{"formula": "Ga₂SnSe₄", "sg": "#66", "xc": "r²SCAN+rVV10", "4p-projected electron count per Se site in the occupied bands": 4.5, "DOS-weighted average of E − E_VBM over occupied Se 4p states [eV]": -2.52}
{"formula": "CeCrGe₃", "sg": "#194", "xc": "r²SCAN", "4s-projected electron count per Ge site in the occupied bands": 1.3, "mean energy of the filled germanium 4s states measured from the Fermi level [eV]": -9.09, "4p-projected electron count per Ge site in the occupied bands": 2.7, "mean energy of the filled germanium 4p states measured from the Fermi level [eV]": -3.43}
{"formula": "NaTl3Th2Se6", "sg": "C2/m", "xc": "r²SCAN+rVV10", "6s-projected electron count per Tl site in the occupied bands": 1.9, "DOS-weighted average of E − E_VBM over occupied Tl 6s states [eV]": -4.47, "6p-projected electron count per Tl site in the occupied bands": 0.9, "6d-projected electron count per Th site in the occupied bands": 2.3, "5f-projected electron count per Th site in the occupied bands": 0.6, "DOS-weighted average of E − E_VBM over occupied Th 5f states [eV]": -1.56}
{"formula": "Y₂MgCu₂", "sg": "#127", "xc": "r²SCAN", "4d-projected electron count per Y site in the occupied bands": 2.4, "mean energy of the filled yttrium 4d states measured from the Fermi level [eV]": -1.79, "3d-projected electron count per Cu site in the occupied bands": 9.7, "mean energy of the filled copper 3d states measured from the Fermi level [eV]": -3.33}
{"formula": "La₅Ni₂Zn", "sg": "#140", "xc": "r²SCAN", "3d-projected electron count per Zn site in the occupied bands": 9.9, "mean energy of the filled zinc 3d states measured from the Fermi level [eV]": -7.03}
{"formula": "La₉Ni₅O₁₉", "sg": "#42", "xc": "r²SCAN+U", "2p-projected electron count per O site in the occupied bands": 4.9, "DOS-weighted average of E − E_VBM over occupied O 2p states [eV]": -2.67}
{"formula": "Sr₁₀As₄O₃", "sg": "#139", "xc": "r²SCAN+rVV10", "4s-projected electron count per As site in the occupied bands": 1.8, "mean energy of the filled arsenic 4s states measured from the Fermi level [eV]": -11.38, "4p-projected electron count per As site in the occupied bands": 4.9, "mean energy of the filled arsenic 4p states measured from the Fermi level [eV]": -3.38, "2p-projected electron count per O site in the occupied bands": 5.4, "mean energy of the filled oxygen 2p states measured from the Fermi level [eV]": -5.72}
{"formula": "Pt₂FeGa", "sg": "#123", "xc": "r²SCAN", "4p-projected electron count per Ga site in the occupied bands": 2.4, "mean energy of the filled gallium 4p states measured from the Fermi level [eV]": -4.84}
{"formula": "Co4Ni3", "sg": "P63/m", "xc": "r²SCAN", "3d-projected electron count per Co site in the occupied bands": 7.8, "mean energy of the filled cobalt 3d states measured from the Fermi level [eV]": -2.87, "3d-projected electron count per Ni site in the occupied bands": 8.8, "mean energy of the filled nickel 3d states measured from the Fermi level [eV]": -2.52}
{"formula": "Ca₂MgPt₃", "sg": "#166", "xc": "r²SCAN", "5d-projected electron count per Pt site in the occupied bands": 9.3, "mean energy of the filled platinum 5d states measured from the Fermi level [eV]": -3.20}
{"formula": "Sr₂BiIn₃O₈", "sg": "#160", "xc": "r²SCAN", "6s-projected electron count per Bi site in the occupied bands": 1.7, "DOS-weighted average of E − E_VBM over occupied Bi 6s states [eV]": -8.71, "6p-projected electron count per Bi site in the occupied bands": 1.5, "DOS-weighted average of E − E_VBM over occupied Bi 6p states [eV]": -3.43, "5s-projected electron count per In site in the occupied bands": 0.6, "DOS-weighted average of E − E_VBM over occupied In 5s states [eV]": -4.65}
{"formula": "Y₄CuTeSe₂", "sg": "#10", "xc": "r²SCAN+rVV10", "4d-projected electron count per Y site in the occupied bands": 2.2, "mean energy of the filled yttrium 4d states measured from the Fermi level [eV]": -2.73, "3d-projected electron count per Cu site in the occupied bands": 9.7, "mean energy of the filled copper 3d states measured from the Fermi level [eV]": -3.15, "5s-projected electron count per Te site in the occupied bands": 1.6, "mean energy of the filled tellurium 5s states measured from the Fermi level [eV]": -12.66}